crystal & symmetry & method & result & observed \\
\hline
ScTi2Ga4 & I4/mmm & DFT-r2SCAN & energy above the convex hull 0.0 meV/atom; energy of cohesion 4.11 eV per atom; DOS at the Fermi level 0.49 per eV per atom; γ$_{band}$ 8.12 mJ/(mol K²); mass per unit volume 5.92 g/cm^3 & - \\
Pd$_4$Pt$_4$Te & I4/mmm & DFT-r2SCAN & energy above the convex hull 48 meV/atom; energy of cohesion 4.69 eV per atom; DOS at the Fermi level 0.87 per eV per atom; γ$_{band}$ 18.45 mJ/(mol K²); mass per unit volume 15.67 g/cm^3; heat of formation with spin-orbit effects included -0.079 eV per atom & - \\
SrMoN$_3$ & P1 & DFT-r2SCAN & lattice vibrational entropy at 50 K 7.5 J/(mol K); lattice vibrational entropy at 100 K 27.5 J/(mol K); lattice vibrational entropy at 200 K 68.0 J/(mol K); lattice vibrational entropy at 298 K 101.5 J/(mol K); lattice vibrational entropy at 600 K 175.0 J/(mol K); lattice vibrational entropy at 1000 K 235.0 J/(mol K) & - \\
Sc$_2$TiNi$_4$Ge$_4$ & Immm & DFT-r2SCAN & energy above the convex hull 48 meV/atom; energy of cohesion 4.94 eV per atom; DOS at the Fermi level 0.59 per eV per atom; γ$_{band}$ 15.3 mJ/(mol K²); mass per unit volume 6.89 g/cm^3 & - \\
ordered Ta$_{0.5}$Nb$_{0.5}$As & Imm2 & DFT-r2SCAN & energy above the convex hull 0.0 meV/atom; energy of cohesion 5.75 eV per atom; DOS at the Fermi level 0.05 per eV per atom; γ$_{band}$ 0.26 mJ/(mol K²); mass per unit volume 10.07 g/cm^3; heat of formation with spin-orbit effects included -0.716 eV per atom & - \\
ferruccite (NaBF4) & Cmcm & DFT-r2SCAN & lattice vibrational entropy at 50 K 16.2 J/(mol K); lattice vibrational entropy at 100 K 48.0 J/(mol K); lattice vibrational entropy at 200 K 99.6 J/(mol K); lattice vibrational entropy at 298 K 138.6 J/(mol K); lattice vibrational entropy at 600 K 223.2 J/(mol K); lattice vibrational entropy at 1000 K 293.4 J/(mol K) & standard entropy = 145.3 J/(mol K) (orthorhombic, 298 K) \\
Co$_4$BP$_3$ & Pm & DFT-r2SCAN & energy above the convex hull 75 meV/atom; energy of cohesion 4.79 eV per atom; DOS at the Fermi level 0.18 per eV per atom; γ$_{band}$ 3.36 mJ/(mol K²); mass per unit volume 6.76 g/cm^3 & - \\
ScMg$_4$Ag & P4/mmm & DFT-r2SCAN & energy above the convex hull 20 meV/atom; energy of cohesion 2.38 eV per atom; DOS at the Fermi level 0.55 per eV per atom; γ$_{band}$ 7.80 mJ/(mol K²); mass per unit volume 3.26 g/cm^3 & - \\
AgAu5Sn6 & C2/m & DFT-r2SCAN & energy above the convex hull 81 meV/atom; energy of cohesion 3.33 eV per atom; DOS at the Fermi level 0.38 per eV per atom; γ$_{band}$ 10.7 mJ/(mol K²); mass per unit volume 11.05 g/cm^3; heat of formation with spin-orbit effects included -0.031 eV per atom & - \\
Ge$_2$W$_9$O$_{27}$ & Cm & r2SCAN+U & energy above the convex hull 55 meV/atom; DOS at the Fermi level 0.12 per eV per atom; γ$_{band}$ 10.6 mJ/(mol K²); mass per unit volume 6.75 g/cm^3 & - \\
CaCu$_2$Si & P6$_3$/mmc & r2SCAN, quasi-harmonic to first order, at constant pressure, with the electrons' part, if any & heat capacity at constant pressure at 300 K (r2SCAN) 95.2 J/(mol K) & - \\
NiV$_2$Se$_4$ & C2/m & DFT-r2SCAN & energy above the convex hull 15 meV/atom; DOS at the Fermi level 0.08 per eV per atom; γ$_{band}$ 1.33 mJ/(mol K²); mass per unit volume 6.02 g/cm^3 & - \\